## BiSSbTe2 in R3m, no. 160
HSE06 + SOC results
undoped carriers of each sign (300 K): 2.3e+17 per cm³
undoped carriers of each sign (600 K): 1.6e+18 per cm³
undoped carriers of each sign (900 K): 6.4e+18 per cm³

## Ba2ClP7 in P2_1/m, no. 11
r2SCAN + SOC results
undoped carriers of each sign (900 K): 7.2e+15 per cm³

## ordered SnSe0.25S0.75 in Pm, no. 6
r2SCAN + SOC results
remark: The undoped crystal's own electrons and holes change the coefficient by 10 μV/K or more up to 10¹⁸ per cm³ at 900 K, and the second set's often at heavier doping and lower temperature too. Those values hang on the gap, and on giving electrons and holes the same relaxation time. r2SCAN usually makes a gap too narrow. HSE06 gives these bands a gap of 0.99 eV
undoped carriers of each sign (600 K): 1.2e+16 per cm³
undoped carriers of each sign (900 K): 3.5e+17 per cm³

## Cu2LaO2Te2Y in P4mm, no. 99
r2SCAN + SOC results
undoped carriers of each sign (900 K): 3.8e+16 per cm³